* HfBeSi (P63/mmc), (10-12) surface: r2SCAN work function φ 4.52 eV
* SrHgAl (Imm2): r2SCAN absorptive part ε_2 of the interband dielectric function averaged from 800 to 2500 nm 28
* C40 CrSi2 (P6_222), +4.5% uniaxial deformation along [11-20], cell otherwise fixed: MACE-MPA-0 (machine-learned potential) E_strained − E_unstrained 24.68 meV per atom, uniaxial tensile stress (negative in compression) 14.00 GPa
* BiScO3 (R3c): r2SCAN second-order elastic constant C11 183 GPa, second-order elastic constant C12 87.5 GPa, second-order elastic constant C13 31.8 GPa, second-order elastic constant C33 125 GPa, second-order elastic constant C44 38.3 GPa, second-order elastic constant C14 18.8 GPa
* lithium manganese oxide (LiMnO2) (P2/c): r2SCANh calculated energy gap 2.75 eV
* Cu2GeS3 (Imm2): r2SCAN modulus of rigidity 36 GPa, E-modulus 94 GPa
* CdP4O11 (P-1): r2SCAN shifted to the HSE06 gap lowest photon energy with direct absorption coefficient α_dir ≥ 1 μm⁻¹ 7.24 eV, calculated onset energy in excess of the band gap E_g 0.78 eV, lowest photon energy with direct absorption coefficient α_dir ≥ 10 μm⁻¹ 8.30 eV, direct-transition absorption coefficient α(589 nm) 0.00 per μm, photovoltaic efficiency limit of a 0.5 μm film from direct optical transitions 0.0 %
* CaAl2Si6O16 (P1), (11-1) surface: r2SCAN (remark: may be polar) E_surf 1.50 J/m2
* HgCdTeSe (R3m), holes: r2SCAN+SOC (remark: The undoped crystal's own electrons and holes change the coefficient by 10 μV/K or more up to 10¹⁹ per cm³ at 300 K, up to 10¹⁹ at 600 K and up to 10²⁰ at 900 K, and the second set's often at heavier doping and lower temperature too. Those values, of which some even have their sign reversed, hang on the overlap, and on giving electrons and holes the same relaxation time. r2SCAN can close a real gap. HSE06 gives these bands a gap of 0.10 eV) maximum power factor per unit relaxation time (PF/τ) for Seebeck magnitudes ≥ 100 μV/K at 300 K 3.4 ×10¹⁰ W/(m K² s)
* thallium bismuth uranium sulfide (Tl3Bi3US8) (R-3m): r2SCAN+rVV10 spacing between the uppermost valence band and the next one of like spin 0.02 eV
* δ-Al3Ni2 (P-3m1), Pt_{Ni} defect, 1/12 substitution: OFR2 (remark: doubtful: it includes the strain energy of another functional's geometry) ΔE_sub -0.78 eV
* ScAsTe (P4/nmm): r2SCAN K_0 70 GPa
* monolayer GeSe on TiS2: r2SCAN+rVV10 with HSE06 band edges (remark: this method failed a lab check: a barrier's change between two contacts, against spectra) n-type barrier height 1.81 eV, p-type barrier height 0.06 eV
* titanium molybdenum arsenide (TiMoAs2) (Pmc2_1): r2SCAN, with independent particles k (film, λ = 365 nm) 2.28, thin-film refractive index (n) at λ = 365 nm 3.12
* SnTaS2 (P63/mmc): r2SCAN crystal density 7.19 g cm⁻³, energy above the convex hull of competing phases 1 meV per atom, atomization energy per atom 5.19 eV per atom, total DOS at the Fermi energy 0.25 per eV per atom; vs lab value: density = 7.31 g/cm³ (density from cell, neutron powder diffraction)
* tin arsenide (Sn3As4) (P-43m): r2SCAN+rVV10 and r2SCAN Frohlich constant for electrons 0.089, polaron binding energy for electrons 2.2 meV, polaronic electron mass 0.23 m_e, Fröhlich polaron coupling constant for holes 0.127, polaronic binding energy of a hole 3.2 meV, hole effective mass including the polaron correction 0.41 m_e
* Pm-3m SrTiO3(100) on P-3m1 CaZn2P2(10-11): r2SCAN+rVV10 with HSE06 band edges barrier height for holes going from SrTiO3 to CaZn2P2 -3.13 eV, barrier height for electrons going from CaZn2P2 to SrTiO3 -1.29 eV
* FeNiGa2 intermetallic (P4/mmm): r2SCAN average DOS within approximately ±0.2 eV of the Fermi level 0.428 states/eV per atom, ⟨v_F⟩ 3.558 10⁵ m/s
* tantalum tungsten boride (Ta3WB4) (Pm): r2SCAN color coordinate L* 77, a* (CIELAB colour) 0.00, b* 4, chroma in the CIE L*a*b* colour space 4
* CdCN2 (R-3m), electrons: r2SCAN+SOC thermoelectric power (TEP) at 600 K with doping of 1e+18 per cubic centimetre -638 μV/K, thermoelectric power (TEP) at 600 K with doping of 1e+19 per cubic centimetre -441 μV/K, thermoelectric power (TEP) at 600 K with doping of 1e+20 per cubic centimetre -255 μV/K, thermoelectric power (TEP) at 600 K with doping of 1e+21 per cubic centimetre -102 μV/K
* LaAlO3, Ni migration by the interstitial mechanism, rhombohedral, charge +2: RPA+ on HSE06's orbitals (remark: At the highest saddle the closed shell isn't the lowest electronic state; If the spin changes on the way, to 2 unpaired electrons, the barrier in r2SCAN could be as low as 2.36 eV; If the spin changes on the way, to 2 unpaired electrons, the barrier in HSE06 could be as low as 2.08 eV; this method missed its lab check) energy barrier to migration along [1 2 -1] 3.28 eV
* Rb2Ga2As2O (C2/m): r2SCAN+rVV10 E_hull 2 meV per atom, atomization energy per atom 3.39 eV per atom, crystal density 4.73 g cm⁻³
* NbMo2Se4S2 (R3m): HSE06 largest sphere-integrated Nb moment magnitude 0.42 Bohr magnetons
* lutetium yttrium oxide (Lu5Y3O12) (I2_12_12_1): r2SCAN u_rms(Lu) along a at 298 K 0.060 Å, b-axis RMS displacement of Lu at 298 K 0.060 Å, square root of the c-axis mean-square displacement (MSD) of Lu at 298 K 0.060 Å, u_rms(Y) along a at 298 K 0.063 Å, b-axis RMS displacement of Y at 298 K 0.063 Å, square root of the c-axis mean-square displacement (MSD) of Y at 298 K 0.064 Å